Calculated properties

Formula  Symmetry  Theory  Electron mobility along the c axis at 300 K [cm²/Vs]  out-of-plane electron mobility at 300 K under in-plane strain [cm²/Vs]  μ_h in the basal plane at 300 K [cm²/Vs]  Mean μ_p within the strained plane at T = 300 K [cm²/Vs]
SnGeSi4  I-4m2, #119  PBEsol on HSE06 bands+SOC  60.57  60.57  5107  5107